First-principles data

When orthorhombic CuGeO3 is calculated with MS-PBEl (remark: not the ground state), the maximum atom-resolved spin moment is 0.000 μB.

We ran r2SCAN on the (100) surface of orthorhombic MnAlGe (space group #62) (12.4 Å thick film) and found that its maximum atom-resolved spin moment is 3.805 μB.

We ran HSE06 on tetragonal MnGe4S5 (space group #79) (ferromagnetic (001) sheets with alternating magnetization) and found that its maximum atom-resolved spin moment is 4.498 μB.

We ran LDA+U on tetragonal Tl2MnF4 (space group #139) (lattice parameters set to Cs2MnF4 values) and found that its maximum atom-resolved spin moment is 4.659 μB.